Within Stillinger-Weber (force field), rhombohedral ZnHgSSe (R3m) is found to have a conventional cell volume (hexagonal axes, 12 atoms) of 288.1 Å³ and a volume per atom of 24.01 Å³.

Within MACE-MPA-0 (machine-learned potential), n = 2 Ruddlesden–Popper Sr3Ti2O7 is found to have a conventional cell volume of 318.7 Å³ and a number of formula units Z of 2.